First-principles data

Sn2SiS4 (space group P21/c) / r2SCAN+rVV10 / isochoric heat capacity (50 K): 54.6 J/(mol K) / isochoric heat capacity (100 K): 98.0 J/(mol K) / isochoric heat capacity (200 K): 139.3 J/(mol K) / isochoric heat capacity (298 K): 155.4 J/(mol K) / isochoric heat capacity (600 K): 169.4 J/(mol K) / isochoric heat capacity (1000 K): 172.9 J/(mol K)
AlSnO3 (space group P-31m) / r²SCAN / isochoric heat capacity (50 K): 11.0 J/(mol K) / isochoric heat capacity (100 K): 30.5 J/(mol K) / isochoric heat capacity (200 K): 65.5 J/(mol K) / isochoric heat capacity (298 K): 88.0 J/(mol K) / isochoric heat capacity (600 K): 113.0 J/(mol K) / isochoric heat capacity (1000 K): 120.0 J/(mol K)